First-principles data

formula  space group  functional  result
Zr4Fe  I4/m  r2SCAN meta-GGA  mean Bader effective charge Q_B of Zr 0.40 e; mean Bader effective charge Q_B of Fe -1.61 e
FrCeAgTe3  P21/m  r²SCAN+rVV10  mean Bader effective charge Q_B of Fr 0.79 e; mean Bader effective charge Q_B of Ag 0.09 e; mean Bader effective charge Q_B of Ce 1.68 e; mean Bader effective charge Q_B of Te -0.85 e
CsLi2(OH)3  P21/m  r2SCAN meta-GGA  mean Bader effective charge Q_B of Cs 0.84 e; mean Bader effective charge Q_B of Li 0.89 e; mean Bader effective charge Q_B of O -1.40 e; mean Bader effective charge Q_B of H 0.52 e
SrMgPdCu  R3m  r2SCAN meta-GGA  mean Bader effective charge Q_B of Sr 1.35 e; mean Bader effective charge Q_B of Mg 1.42 e; mean Bader effective charge Q_B of Pd -1.78 e; mean Bader effective charge Q_B of Cu -0.99 e
HfZrCSb  P63mc  r2SCAN meta-GGA  mean Bader effective charge Q_B of Hf 1.71 e; mean Bader effective charge Q_B of Zr 1.63 e; mean Bader effective charge Q_B of C -2.24 e; mean Bader effective charge Q_B of Sb -1.10 e
Gd2CuO4 (gadolinium copper oxide)  Cmce  r2SCAN meta-GGA  mean Bader effective charge Q_B of Gd 2.13 e; mean Bader effective charge Q_B of Cu 1.03 e; mean Bader effective charge Q_B of O -1.32 e
HfCrCo  Imma  r2SCAN meta-GGA  mean Bader effective charge Q_B of Hf 1.31 e; mean Bader effective charge Q_B of Cr -0.13 e; mean Bader effective charge Q_B of Co -1.18 e
Rb2KNp2O7  P-1  r²SCAN+U  mean Bader effective charge Q_B of Rb 0.86 e; mean Bader effective charge Q_B of K 0.86 e; mean Bader effective charge Q_B of Np 2.75 e; mean Bader effective charge Q_B of O -1.15 e
Nb3TeI4Cl3  P3m1  r²SCAN+rVV10  mean Bader effective charge Q_B of Nb 1.39 e; mean Bader effective charge Q_B of Te -0.44 e; mean Bader effective charge Q_B of I -0.47 e; mean Bader effective charge Q_B of Cl -0.61 e
pyrochlore Lu2V2O7  Fd-3m  r²SCAN+U  mean Bader effective charge Q_B of Lu 2.24 e; mean Bader effective charge Q_B of V 2.26 e; mean Bader effective charge Q_B of O -1.29 e
Cu5CdBr12  C2/m  r²SCAN+U+rVV10  mean Bader effective charge Q_B of Cu 0.81 e; mean Bader effective charge Q_B of Cd 1.06 e; mean Bader effective charge Q_B of Br -0.43 e
Ag2AuSbSe4  I-4  r²SCAN+rVV10  mean Bader effective charge Q_B of Ag 0.33 e; mean Bader effective charge Q_B of Au 0.05 e; mean Bader effective charge Q_B of Sb 1.11 e; mean Bader effective charge Q_B of Se -0.46 e